First-principles data

- Pd2Ni3 (Pm): HSE06 (remark: another spin order may be lower) net magnetic moment 3.83 μB/formula unit
- trigonal VMo₃S₂Se₆ (P3m1, trigonal): r²SCAN+rVV10 (remark: another spin order may be lower) net magnetic moment 0.99 μB/formula unit
- orthorhombic Al₄TeS₅ (Imm2, orthorhombic): HSEsol net magnetic moment 0.00 μB/formula unit
- tetragonal BaCu₄VO(PO₄)₄ (P42₁2, tetragonal): r²SCAN+U net magnetic moment 0.00 μB/formula unit
- rhombohedral LaDyAl₂O₆ (R32, rhombohedral): r²SCAN (remark: 4f moments left out) net magnetic moment 0.00 μB/formula unit
- rhombohedral Sb₂TeS₂ (R3̄m, rhombohedral): optB86b-vdW net magnetic moment 0.00 μB/formula unit
- Bi2MoO6 (Fmm2): r²SCAN net magnetic moment 0.00 μB/formula unit
- cubic HoCu₄Ag (F4̄3m, cubic): r²SCAN (remark: 4f moments left out) net magnetic moment 0.00 μB/formula unit
- orthorhombic Tm₃As₂S (Immm, orthorhombic): r²SCAN (remark: 4f moments left out) net magnetic moment 0.00 μB/formula unit
- B-type gadolinia: PBEsol+SOC (remark: other calculations of this phase find no net moment) net magnetic moment 13.91 μB/formula unit
- PtNi2 (P-3m1): PBEsol (remark: another spin order may be lower) net magnetic moment 1.67 μB/formula unit
- rhombohedral Eu₂Ir₃Pt (R3̄m, rhombohedral): LDA (VWN) (remark: another spin order may be lower) net magnetic moment 12.99 μB/formula unit
- trigonal Ba₃GdFe₂O₉ (P3m1, trigonal): r²SCAN+U net magnetic moment 8.00 μB/formula unit
- orthorhombic FeAuGa₂ (Pmma, orthorhombic): HSE06 (remark: another spin order may be lower) net magnetic moment 2.29 μB/formula unit
- BaCoMnGe2 (Fdd2): r²SCAN (remark: another spin order may be lower) net magnetic moment 4.17 μB/formula unit
- La4P3S (Cmmm): r²SCAN+rVV10 net magnetic moment 0.00 μB/formula unit
- La2FeAlO6 (P4/mmm): LDA (remark: another spin order may be lower) net magnetic moment 1.25 μB/formula unit
- orthorhombic MgIr₃Ge₂ (Pnma, orthorhombic): r²SCAN net magnetic moment 0.00 μB/formula unit
- cubic cesium silver bismuth iodide (Fm3̄m, cubic): PBE net magnetic moment 0.00 μB/formula unit
- cubic CaLa₃ON₃ (I4̄3m, cubic): r²SCAN+rVV10 net magnetic moment 0.00 μB/formula unit
- triclinic Rb₃CaF₆ (P1̄, triclinic): r²SCAN net magnetic moment 1.0 μB/formula unit
- siegenite (Ni₂CoS₄): r²SCAN net magnetic moment 0.73 μB/formula unit
- triclinic La₃InCrS₇ (P1, triclinic): r²SCAN net magnetic moment 0.00 μB/formula unit
- FePd (P63/mmc): PBEsol (remark: another spin order may be lower) net magnetic moment 3.17 μB/formula unit
- monoclinic GdSBr (P2₁/c, monoclinic): PBE+U net magnetic moment 0.00 μB/formula unit
- PtSnSb2 (Immm): PBE net magnetic moment 0.00 μB/formula unit
- trigonal NaGa₇Hf₂N₁₀ (P3m1, trigonal): r²SCAN net magnetic moment 0.00 μB/formula unit
- monoclinic LuMoO₄ (C2/c, monoclinic): r²SCAN net magnetic moment 0.00 μB/formula unit
- monoclinic Ag₂Al₂TeSe₃ (C2, monoclinic): r²SCAN net magnetic moment 0.00 μB/formula unit
- rhombohedral Ti₂Fe₃Sb₂ (R3m, rhombohedral): r²SCAN+rVV10 net magnetic moment 0.00 μB/formula unit
- orthorhombic MnPt₅ (Cmmm, orthorhombic): MS-B86bl net magnetic moment 4.77 μB/formula unit
- monoclinic Ca₃InMnO₆ (C2/c, monoclinic): r²SCAN (remark: another spin order may be lower) net magnetic moment 4.00 μB/formula unit